RPBE predicts that a Pb-on-Bi substitution (Pb_Bi) in Li₂MgBi (P4/mmm, No. 123) (1-in-8 replacement) (remark: doubtful) has a DOS within ~0.4 eV of EF of 0.289 states/eV per atom.
r2SCAN gives CsAlSiS4 (I-4) a ρ_calc of 2.60 g cm⁻³, a formation energy ΔEcp relative to the most competing phases of -36 meV per atom and a cohesion energy of 4.24 eV per atom.
LDA predicts that a MnCuZn₂(1 1 0) slab (P4/mmm, No. 123) (film 5.8 angstroms in thickness) has a net magnetic moment μ of 0.78 μB/atom.
r2SCAN+U predicts that Rb₂Ba₂V₃F₁₂ (R3̄m, No. 166) (remark: the magnetic order is undecided) has a largest site-resolved magnetic moment of 2.19 μB, a Js of 0.00 T and an energy of the lowest non-ferromagnetic order relative to the ferromagnetic state of -112 meV per magnetic atom.
r2SCAN gives Al2WN4 (Fd-3m) a ρ_calc of 6.93 g cm⁻³, a formation energy ΔEcp relative to the most competing phases of 111 meV per atom and a cohesion energy of 5.92 eV per atom.
r2SCAN gives TlBaLaCuO5 (Aem2) a ρ_calc of 7.75 g cm⁻³ and a cohesion energy of 4.99 eV per atom.
r2SCAN with the coupling to phonons predicts that TiReTc₂ (Fm3̄m, No. 225) has a γ (r2SCAN) of 11.54 mJ/(mol K²).
PET-OMat-S (machine-learned potential) predicts that VNiSi4 (R-3m) (remark: without LO-TO splitting) has a top zone-centre optical mode of 384 cm⁻¹.
rev-vdW-DF2 predicts that NaCuO (Cmcm) has a ΔEf of -1.02 eV per atom.
HSEsol gives K₂NaAlAs₂ (Ibam, No. 72) a net magnetic moment μ of 0.00 μB/atom.
DD-r2SCANH with spin-orbit coupling predicts that ScOI (P4/nmm, No. 129) has a calculated electronic band gap of 3.54 eV.
PBEsol gives AuCu₂In (P3̄m1, No. 164) a calculated electronic band gap of 0.00 eV.